SrMg3TiN4 [I41/a] was studied in r2SCAN with HSE06 band edges, where its Fermi-level limit for hole doping measured upward from the top of the valence band equals 1.04 eV and its n-type Fermi-level limit below the conduction band edge equals 0.42 eV.
Ba4O10PtTi2 [Cmce, #64] was studied in r2SCAN with HSE06 band edges (remark: only lower bounds), where its Fermi-level limit for hole doping measured upward from the top of the valence band equals 0.43 eV and its n-type Fermi-level limit below the conduction band edge equals 1.39 eV.
Within r2SCAN+rVV10 with HSE06 band edges, C22H8F8 [P-1, #2] is found to have a Fermi-level limit for hole doping measured upward from the top of the valence band of -0.25 eV.